Simulation summary

In$_2$Pd$_2$Rh$_4$C (P4/mmm, tetragonal) was studied in DFT-r2SCAN, where its minimum Rh–C interatomic distance equals 1.98 Å and its minimum Pd–In interatomic distance equals 2.79 Å.
InTlNa$_2$O$_4$ (P2/m, monoclinic) was studied in DFT-r2SCAN, where its minimum In–O interatomic distance equals 2.21 Å, its minimum Tl–O interatomic distance equals 2.29 Å and its minimum Na–O interatomic distance equals 2.41 Å.
V$_2$Br$_3$Cl$_3$ (P1, triclinic) was studied in r²SCAN+U+rVV10, where its minimum V–Cl interatomic distance equals 2.36 Å and its minimum V–Br interatomic distance equals 2.50 Å.
Within r²SCAN+rVV10, Rb2Pd3ThS6 (Fmmm) is found to have a minimum Pd–S interatomic distance of 2.35 Å, a minimum Th–S interatomic distance of 2.80 Å and a minimum Rb–S interatomic distance of 3.28 Å.
Within r²SCAN+rVV10, Ba2RhPt (R3m) is found to have a minimum Rh–Pt interatomic distance of 2.57 Å, a minimum Ba–Pt interatomic distance of 3.27 Å and a minimum Ba–Rh interatomic distance of 3.27 Å.
Rh$_4$SrGe$_6$ (I$\bar{4}$2m, tetragonal) was studied in DFT-r2SCAN, where its minimum Rh–Ge interatomic distance equals 2.40 Å and its minimum Sr–Rh interatomic distance equals 3.14 Å.
Within r²SCAN+U, Sn$_2$Ni$_2$BaO$_7$ (I4/mmm, tetragonal) is found to have a minimum Sn–O interatomic distance of 2.02 Å, a minimum Ni–O interatomic distance of 2.08 Å and a minimum Ba–O interatomic distance of 2.94 Å.
Within DFT-r2SCAN, YFeSi3 (Cmmm) is found to have a minimum Fe–Si interatomic distance of 2.25 Å and a minimum Y–Si interatomic distance of 2.99 Å.
Within DFT-r2SCAN, WV$_3$S$_6$ (P6$_3$22, hexagonal) is found to have a minimum V–S interatomic distance of 2.36 Å and a minimum W–S interatomic distance of 2.40 Å.
Mg$_2$Sc$_2$Y$_3$ (Cmmm, orthorhombic) was studied in DFT-r2SCAN, where its Sc–Sc nearest-neighbor distance equals 2.98 Å, its minimum Sc–Mg interatomic distance equals 3.25 Å, its minimum Y–Sc interatomic distance equals 3.37 Å and its Y–Y nearest-neighbor distance equals 3.42 Å.
Within DFT-r2SCAN, Al$_3$GaCa$_4$ (Pmm2, orthorhombic) is found to have an Al–Al nearest-neighbor distance of 2.69 Å, a minimum Ga–Al interatomic distance of 2.70 Å, a minimum Ca–Ga interatomic distance of 3.18 Å and a minimum Ca–Al interatomic distance of 3.19 Å.
Within DFT-r2SCAN, GaKGe (P$\bar{6}$m2, hexagonal) is found to have a minimum Ga–Ge interatomic distance of 2.43 Å and a minimum K–Ga interatomic distance of 3.65 Å.
Within DFT-r2SCAN, Al$_5$GaZn$_2$ (Cmcm, orthorhombic) is found to have a minimum Ga–Al interatomic distance of 2.66 Å and a minimum Zn–Al interatomic distance of 2.67 Å.
AgInTeS4 (Imma) was studied in DFT-r2SCAN, where its minimum Ag–S interatomic distance equals 2.51 Å, its minimum In–S interatomic distance equals 2.62 Å and its minimum Te–S interatomic distance equals 2.69 Å.
ScRbFr$_2$Cl$_6$ (Fm$\bar{3}$m, cubic) was studied in r²SCAN+rVV10, where its minimum Sc–Cl interatomic distance equals 2.48 Å, its minimum Rb–Cl interatomic distance equals 3.05 Å and its minimum Fr–Cl interatomic distance equals 3.92 Å.
NpPa$_3$Cs$_4$S$_{12}$ (Im$\bar{3}$m, cubic) was studied in r²SCAN+rVV10, where its minimum Np–S interatomic distance equals 2.62 Å, its minimum Pa–S interatomic distance equals 2.63 Å and its minimum Cs–S interatomic distance equals 3.71 Å.